r²SCAN+rVV10 run on Fr2RbTaTe4 (I-42m) finished: V/N = 47 Å³/atom
r2SCAN meta-GGA run on RaTe (Cmcm) finished: V/N = 44 Å³/atom
PET-OMat-S (machine-learned potential) run on YPt₄In (No. 216) finished: V/N = 19 Å³/atom
GGA-PBEsol run on Hg₃ZnSe₂Te₂ (No. 160) finished: V/N = 30 Å³/atom
r2SCAN meta-GGA run on SrCa₂Ni (No. 12) finished: V/N = 34 Å³/atom
r2SCAN meta-GGA run on Sr2AlSbO5 (P21) finished: V/N = 15 Å³/atom
r2SCAN meta-GGA run on RhPdCu (No. 59) finished: V/N = 13 Å³/atom
GGA-PBEsol run on Ca3MgAl16 (Pm) finished: V/N = 20 Å³/atom